First-principles data

With DFT-LDA, we obtain for FePtB (space group Ima2, no. 46) (remark: another spin order may be lower) a total spin moment of 2.19 μB per formula unit.

With HSE06 hybrid DFT, we obtain for Re3BeAlSi4 (space group I4mm) a total magnetic moment of 0.00 μB/formula unit.

Calculations on NaAgAl2F8 (space group Amm2) with r2SCAN meta-GGA yield a magnetic moment of 0.00 μB per formula unit.

Calculations on NaLi$_{3}$GeO$_{4}$ (space group I4$_{1}$/a, no. 88) with r2SCAN meta-GGA yield a net moment per formula unit of 0.00 μB.

With r²SCAN+rVV10, we obtain for Th$_{4}$Si$_{3}$S (space group I4/mmm, no. 139) a total spin moment per formula unit of 0.00 μB.

Calculations on UAs$_{2}$ (space group Pnma, no. 62) with r2SCAN meta-GGA yield a magnetic moment of 2.01 μB per formula unit.

With r2SCAN meta-GGA, we obtain for Co$_{5}$AlCu (space group I4mm, no. 107) (remark: another spin order may be lower) a total magnetic moment of 8.10 μB/formula unit.

Calculations on Ti3Co5 (space group Cmmm) with r2SCAN meta-GGA yield a total magnetic moment of 1.87 μB/formula unit.

Calculations on TiMn2Cd (space group P4/mmm) with r²SCAN-L (remark: doubtful; another spin order may be lower) yield a total magnetic moment per formula unit of 3.91 μB.

Calculations on Rb$_{4}$CePu$_{3}$S$_{8}$ (space group R$\bar{3}$m, no. 166) with r²SCAN+rVV10 yield a magnetic moment of 16.0 μB/formula unit.

Calculations on Ac$_{3}$Fe$_{2}$O$_{9}$ (space group P$\bar{3}$m1, no. 164) with r²SCAN+U yield a net moment per formula unit of 7.0 μB.

With r2SCAN meta-GGA, we obtain for Sc12Ni6Au (space group Im-3) a magnetic moment of 2.92 μB/formula unit.

Calculations on TaBSe (space group P-3m1) with r²SCAN+rVV10 yield a magnetic moment of 0.00 μB per formula unit.

Calculations on Pt3Ni5 (space group P4/mmm) with WC yield a net magnetic moment per f.u. of 4.12 Bohr magnetons.

Calculations on RbAlF4 (space group I-42m) with DFT (PBE) yield a magnetic moment of 0.00 μB/formula unit.

With RPBE, we obtain for FeNiC$_{2}$O$_{6}$ (space group R$\bar{3}$, no. 148) (remark: not the ground state) a net magnetic moment of 6.0 μB/formula unit.

Calculations on MgZn$_{2}$Se$_{3}$ (space group Cc, no. 9) with HSE06 hybrid DFT yield a total spin moment per formula unit of 0.00 μB.

With r²SCAN+rVV10, we obtain for L21 MgNi$_{2}$Sb a net moment per formula unit of 0.00 μB.

Calculations on Ti$_{2}$Pb$_{2}$C (space group P6$_{3}$/mmc, no. 194) with r2SCAN meta-GGA yield a magnetic moment of 0.00 μB per formula unit.

Calculations on Lu$_{3}$GeSi$_{4}$ (space group Imma, no. 74) with r2SCAN meta-GGA yield a total spin moment of 0.00 μB per formula unit.

With r²SCAN+U, we obtain for Sr$_{2}$CrWO$_{6}$ (space group I4/mmm, no. 139) a total spin moment per formula unit of 0.00 μB.

Calculations on La$_{2}$Au (space group I4/mcm, no. 140) with r2SCAN meta-GGA yield a magnetic moment of 0.00 μB per formula unit.

With vdW-DF2, we obtain for Ag$_{3}$Rh$_{3}$Co$_{6}$Al$_{4}$ (space group Cm, no. 8) (remark: another spin order may be lower) a net magnetic moment of 8.68 μB per formula unit.

With r2SCAN meta-GGA, we obtain for Mn$_{8}$Sn$_{5}$ (space group Pnma, no. 62) (remark: the magnetic order is undecided) a magnetic moment of 0.12 μB per formula unit.